Simulation summary

HfO₄V in P4̄m2, #115
functional: GGA-PBE
unit cell volume: 62.46 Å³
number of atoms in the cell: 6

MoW in Imma, #74
functional: EAM (force field)
unit cell volume: 127.0 Å³
number of formula units Z: 4

MnCu14Al in P4/mmm
functional: SevenNet-l3i5 (machine-learned potential)
unit cell volume (16 atoms): 195.0 Å³

N₂Sc₃Y₃Zn₂ in R3̄m, #166
functional: GGA-PBEsol
unit cell volume (hexagonal axes): 1120 Å³
number of formula units Z: 6

Pd3Sn4 in P-1
functional: GGA-PBEsol
unit cell volume (Z = 1): 141.2 Å³

CsF₆Pb₂Rb in P4/mmm, #123
functional: GGA-PBE
unit cell volume: 235.2 Å³
number of formula units Z: 1

VSnO4 in Pmc21
functional: GGA-PBEsol
unit cell volume (Z = 2): 146.2 Å³
volume per atom: 12.19 Å³

ordered Sc₀.₅Al₀.₅N in P3m1, #156
functional: GGA-PBEsol
unit cell volume (4 atoms): 48.89 Å³